First-principles data

## rhombohedral Co21PdAl17Te2 (R3m)
r²SCAN results
conventional cell volume (hexagonal axes): 1494 Å³
number of formula units Z: 3

## monoclinic CaSnAs2O8 (C2/m)
SevenNet-l3i5+D3(BJ) (machine-learned potential) results
volume of the unit cell (Z = 2): 328.4 Å³

## bcc K
TPSS results
unit cell volume (2 atoms): 153.7 Å³

## tetragonal AlCr2Ta3O12 (I41md)
r2SCAN+U results
volume of the unit cell (Z = 4): 768.2 Å³

## rhombohedral Co3Pt2Al3 (R-3m)
GGA-PBEsol results
unit cell volume (hexagonal axes): 311.9 Å³
number of atoms in the cell: 24
volume per atom: 13.00 Å³

## orthorhombic KSnI2Br (Amm2)
PET-OMat-S (machine-learned potential) results
unit-cell volume (20 atoms): 953.2 Å³
volume per atom: 47.66 Å³

## hexagonal In2BP3O12 (P63/m)
r2SCAN+D4 results
unit cell volume: 448.9 Å³
number of formula units Z: 2
volume per atom: 12.47 Å³

## trigonal Sc2YN3 (P-3m1)
r²SCAN results
volume of the conventional unit cell: 75.09 Å³
number of atoms in the cell: 6

## hexagonal LaAuSb (P63/mmc)
r2SCAN+rVV10 results
unit cell volume: 159.2 Å³
number of atoms in the cell: 6

## trigonal Hf2SnO6 (P-31m)
WC results
unit cell volume (9 atoms): 109.9 Å³

## tetragonal ZnGe2O3 (P4/nmm)
rev-vdW-DF2 results
unit cell volume (Z = 2): 177.9 Å³

## orthorhombic NaIn2GaSe3 (Pnnm)
HSE06+D3 results
unit cell volume: 677.6 Å³
number of formula units Z: 4

## tetragonal SrCoCuGa2 (P4/mmm)
TM results
volume of the conventional unit cell (Z = 1): 95.01 Å³

## rhombohedral AgIrS2 (R-3m)
LC-ωPBE results
cell volume V (hexagonal axes, Z = 3): 225.5 Å³

## rhombohedral ScAl(BO3)2 (R-3)
GGA-PBE results
volume of the unit cell (hexagonal axes): 275.1 Å³
number of atoms in the cell: 30
volume per atom: 9.170 Å³

## orthorhombic MgGe2O5 (Cmcm)
SevenNet-l3i5 (machine-learned potential) results
unit-cell volume: 354.0 Å³
number of formula units Z: 4

## tetragonal Nb3Si2 (P4/mbm)
optB88-vdW results
volume of the conventional unit cell (Z = 2): 160.6 Å³

## trigonal Si11C (P3m1)
GGA-PBEsol results
unit cell volume: 220.3 Å³
number of formula units Z: 1

## Cd4Se3S (P-43m)
r2SCAN+rVV10 results
volume of the conventional unit cell (8 atoms): 220.2 Å³

## hexagonal Zr2Co3Ga (P63/mmc)
r²SCAN results
unit-cell volume (Z = 2): 176.3 Å³

## orthorhombic IrRu3O8 (Cmmm)
GGA-PBE results
cell volume V: 257.3 Å³
number of formula units Z: 2

## trigonal ZrTi2Ni3Si3 (P3m1)
LDA results
cell volume V: 129.0 Å³
number of atoms in the cell: 9

## A-type Lu2O3 (P-3m1)
GGA-PBEsol results
conventional cell volume: 62.50 Å³
number of formula units Z: 1
volume per atom: 12.50 Å³

## fcc Pb
GGA-PBEsol results
volume of the unit cell: 119.7 Å³
number of atoms in the cell: 4
volume per atom: 29.91 Å³

## tetragonal VRuCo2 (P4/mmm)
HISS results
cell volume: 44.69 Å³
number of formula units Z: 1

## trigonal NaInS2 (P3m1)
HSE results
cell volume V (Z = 1): 92.67 Å³

## Th2H(NH2)N2 (Cm)
r2SCAN+rVV10 results
conventional cell volume (Z = 2): 207.2 Å³

## hexagonal Sc5Ga3 (P63/mcm)
r2SCAN+D3 results
unit-cell volume: 329.4 Å³
number of formula units Z: 2

## monoclinic SrSnSe2 (Cm)
LAK results
volume of the conventional unit cell (Z = 2): 253.2 Å³
volume per atom: 31.65 Å³

## Ge4C (C2/m)
GFN1-xTB (tight binding) results
unit cell volume (20 atoms): 385.1 Å³

## CaAl2TiO6 (P4/mmm)
MACE-MPA-0 (machine-learned potential) results
unit cell volume (Z = 1): 97.93 Å³

## monoclinic SrAlSbTe4 (P21)
r²SCAN results
unit cell volume (14 atoms): 494.6 Å³